DFT results

Q: What does GGA-PBE give for tetragonal SrPbTi2O6 in P4mm, #99?
A: The volume of the unit cell is 128.5 Å³, the number of atoms in the cell is 10 and the volume per atom is 12.85 Å³.

Task: estimate the HSE result for cubic CaYPt2 in Fm-3m, #225.
Answer: cell volume 335.0 Å³ and number of formula units Z 4

Q: What does GGA-PBE give for SrBaZr2O6 in P4/mmm?
A: The volume of the conventional unit cell is 148.8 Å³ and the number of formula units Z is 1.

Task: estimate the WC result for δ-niobium(III) nitride.
Answer: conventional cell volume (8 atoms) 83.95 Å³

Q: What does r2SCAN+D3(BJ) give for TiMo3S6Te2 in P3m1?
A: The cell volume V is 237.1 Å³ and the number of formula units Z is 1.

Task: estimate the vdW-DF2 result for tetragonal RbSrSb in P4/nmm, #129.
Answer: unit cell volume 288.4 Å³ and number of atoms in the cell 6

Q: What does PET-OMAD-S (machine-learned potential) give for rhombohedral KSbSeTe in R3m, #160?
A: The cell volume (hexagonal axes, Z = 3) is 379.8 Å³.

Task: estimate the GGA-PBEsol result for tetragonal WSi8 in I4/mmm, #139.
Answer: volume of the unit cell (Z = 2) 247.7 Å³ and volume per atom 13.76 Å³

Task: estimate the GGA-PBEsol result for monoclinic InGaO3 in Cm, #8.
Answer: volume of the conventional unit cell 240.6 Å³, number of atoms in the cell 20 and volume per atom 12.03 Å³

Task: estimate the r²SCAN result for rhombohedral Al2O3 (aluminum(III) oxide) in R3m, #160.
Answer: unit cell volume (hexagonal axes, 15 atoms) 135.4 Å³

Task: estimate the PET-MAD-S 1.6 (machine-learned potential) result for FrCs2Ag3Sb2 in R-3m.
Answer: conventional cell volume (hexagonal axes) 910.2 Å³ and number of formula units Z 3

Task: estimate the r²SCAN result for rhombohedral PbIn4P4Se in R3m, #160.
Answer: volume of the unit cell (hexagonal axes) 839.9 Å³ and number of formula units Z 3

Task: estimate the GGA-PBEsol result for Ag2Al2GeO6 in C2/m.
Answer: cell volume (Z = 2) 246.6 Å³ and volume per atom 11.21 Å³

Q: What does r²SCAN give for rhombohedral Cd7S2Te5 in R3m, #160?
A: The unit cell volume (hexagonal axes, 42 atoms) is 1355 Å³.

Q: What does GGA-PBEsol give for cubic K2SiF6 in Fm-3m?
A: The unit cell volume is 525.8 Å³ and the number of atoms in the cell is 36.

Task: estimate the r²SCAN result for tetragonal V2NiRh9 in P4/mmm, #123.
Answer: unit cell volume 159.8 Å³ and number of atoms in the cell 12